Within DFT-r2SCAN, Zr3Ir4 [R-3] is found to have a reflection dip wavelength λ_dip of 440 nm and a reflectance at the local minimum of the reflection spectrum of 49 %.

Within DFT-r2SCAN, NbW2Ir3 [P4/mmm] is found to have a partial DOS of Nb 4d states at EF per eV and Nb atom of 0.67, a partial DOS of W 5d states at EF per eV and W atom of 0.58 and a partial DOS of Ir 5d states at EF per eV and Ir atom of 0.32.